[DFT (r2SCAN)] tetragonal Y-Zr-Pt compound YZr2Pt9 in P4/mmm, #123: energy of formation = -1.1 eV per atom
[DFT-LDA] orthorhombic N1 O2 Sc1 Ti1 in Imma, #74 (remark: doubtful: it includes the strain energy of another functional's geometry): energy of formation = -2.8 eV per atom
[DFT (r2SCAN)] trigonal As3 Co2 Na1 Ti1 W1 in P3m1, #156: energy of formation = -0.5 eV per atom
[WC] cubic Hf-Ru-Fe compound HfRuFe4 in F-43m, #216 (remark: doubtful: it includes the strain energy of another functional's geometry): energy of formation = -0.1 eV per atom
[r2SCAN+rVV10] tetragonal strontium gold oxide (SrAu2O4) in I41/a, #88: energy of formation = -1.3 eV per atom
[DFT (r2SCAN)] tetragonal cobalt copper telluride (Co2CuTe) in P4mm, #99: energy of formation = 0.1 eV per atom
[DFT (r2SCAN)] TaPt3 in Pmmn: energy of formation = -0.8 eV per atom
[DFT (PBEsol)] Nb4Ga3Al in Pmm2: energy of formation = -0.4 eV per atom